Computed values

When V4C2InSn (P-6m2, no. 187) is calculated with MACE-MPA-0 (machine-learned potential), the volume of the unit cell is 108.7 Å³ and the number of formula units Z is 1.
When Zn2GaS3I (Pnma) is calculated with HSE06+D3, the cell volume V is 636.4 Å³ and the number of atoms in the cell is 28.
We ran MACE-MPA-0 (machine-learned potential) on Ni2Ge (P4/nmm) and found that its volume of the unit cell (Z = 2) is 74.74 Å³.
We ran DFT (r2SCAN) on Pb2Ti4O9F2 (C2/m, no. 12) and found that its volume of the unit cell (Z = 2) is 423.3 Å³.
When GaPO4 (I-4, no. 82) is calculated with MACE-MPA-0 (machine-learned potential), the cell volume (Z = 2) is 192.2 Å³.
We ran hybrid DFT (HSE06) on Nb10PbSi (C2/m) and found that its unit cell volume (Z = 2) is 429.8 Å³.
We ran r2SCAN+rVV10 on PbBrCl3 (P2_1/c, no. 14) and found that its volume of the conventional unit cell (Z = 4) is 563.4 Å³.
We ran r2SCAN+D4 on BiSb7Te12 (C2/m) and found that its unit cell volume is 2672 Å³ and its number of atoms in the cell is 80.
When PdSnS (Pca2_1, no. 29) is calculated with DFT (PBEsol), the unit cell volume (Z = 4) is 228.1 Å³ and the volume per atom is 19.01 Å³.
We ran DFT (r2SCAN) on ordered Zn0.25Hg0.75S (Amm2, no. 38) and found that its unit cell volume is 388.3 Å³ and its number of atoms in the cell is 16.
We ran DFT (r2SCAN) on Na2Cd2O3 (P21/c) and found that its unit cell volume (Z = 2) is 213.5 Å³.
We ran DFT (PBEsol) on Ni4Mn3Al (Im-3m) and found that its cell volume V (Z = 2) is 188.3 Å³.